Simulation summary

Calculations on Zr<sub>3</sub>SiN (space group Cmcm) with MGGAC yield a mean density of states in a window of roughly ±0.2 eV centred on E<sub>F</sub> of 0.429 states/eV per atom. Calculations on pentacopper silicide (Cu<sub>5</sub>Si) (space group P-62m) with r²SCAN+D3(BJ) yield a mean density of states in a window of roughly ±0.2 eV centred on E<sub>F</sub> of 0.299 states/eV per atom.